DFT results

Task: estimate the PBE+U result for V2SrGeO6 (Cc).
Answer: unit cell volume 534.4 Å³ and number of atoms in the cell 40

Task: estimate the PET-OMat-S (machine-learned potential) result for PdAuIn8 (C222).
Answer: unit cell volume 510.1 Å³ and number of formula units Z 2

Q: What does PBEsol give for TiCa3N3 (Cmcm)?
A: The unit cell volume is 451.3 Å³ and the number of atoms in the cell is 28.

Task: estimate the r²SCAN result for Cu3Ni4O7 (R3).
Answer: unit cell volume (hexagonal axes) 384.7 Å³ and number of formula units Z 3

Task: estimate the MACE-MPA-0 (machine-learned potential) result for Mg3Pd3Ga2 (Cmcm).
Answer: unit cell volume (32 atoms) 560.2 Å³ and volume per atom 17.51 Å³

Q: What does PBE+D3(BJ) give for Mo2WNbSe8 (Pmm2)?
A: The unit cell volume is 239.5 Å³ and the number of formula units Z is 1.

Task: estimate the r²SCAN result for Ni4GeSi3 (P21).
Answer: unit cell volume (16 atoms) 184.5 Å³

Task: estimate the PET-OMAD-S (machine-learned potential) result for BaTe3 (P-421m).
Answer: unit cell volume (Z = 2) 264.9 Å³

Q: What does r²SCAN give for Rh4Ir3Zn (C2/m)?
A: The unit cell volume (Z = 2) is 221.4 Å³.

Task: estimate the HSE06 result for La2Ge2Se (R-3m).
Answer: unit cell volume (hexagonal axes, 15 atoms) 387.5 Å³

Q: What does PBEsol give for Cs2Pb2Br5Cl (I4/mmm)?
A: The unit cell volume is 790.1 Å³ and the number of formula units Z is 2.

Task: estimate the rev-vdW-DF2 result for Si3C2Sn (P3m1).
Answer: unit cell volume 91.45 Å³, number of atoms in the cell 6 and volume per atom 15.24 Å³

Q: What does r²SCANh give for AlCoNa2O4 (P2/m)?
A: The unit cell volume is 73.92 Å³ and the number of atoms in the cell is 8.

Task: estimate the PBEsol result for Mn3CeB2 (P6/mmm).
Answer: unit cell volume 68.44 Å³ and number of formula units Z 1

Q: What does PBE give for SnPtS (Pca21)?
A: The unit cell volume is 238.4 Å³ and the number of atoms in the cell is 12.

Task: estimate the r²SCAN result for Fe4MnTi (P-3m1).
Answer: unit cell volume (6 atoms) 75.84 Å³ and volume per atom 12.64 Å³

Q: What does LDA give for SrPd2CdAl (I-4m2)?
A: The unit cell volume (Z = 2) is 202.1 Å³.

Task: estimate the HSE06 result for PbTaBa2O6 (P4/mmm).
Answer: unit cell volume 153.9 Å³ and number of formula units Z 1

Q: What does r²SCAN give for TiURb2O6 (P4mm)?
A: The unit cell volume (Z = 1) is 145.4 Å³.

Task: estimate the r²SCAN result for Re2FeB (P63/mmc).
Answer: unit cell volume 99.68 Å³, number of formula units Z 2 and volume per atom 12.46 Å³

Task: estimate the LDA result for Al3In2PAs4 (I-4m2).
Answer: unit cell volume 475.2 Å³ and number of atoms in the cell 20

Q: What does r²SCAN+rVV10 give for Bi2Hf3Sb (Cmcm)?
A: The unit cell volume is 568.3 Å³ and the number of atoms in the cell is 24.

Q: What does MS2 give for cesium hexafluorosilicate (Cs2SiF6) (Fm-3m)?
A: The unit cell volume (Z = 4) is 705.1 Å³.

Q: What does r²SCAN give for Ni4CoNb3Si4 (Pm)?
A: The unit cell volume (Z = 1) is 153.8 Å³.